Formula  Symmetry  Method  Average net Bader charge per Y atom [e]  Average net Bader charge per Zr atom [e]  Average net Bader charge per Ir atom [e]
Y₂ZrIr₃  No. 194  r2SCAN meta-GGA  1.64  1.42  -1.57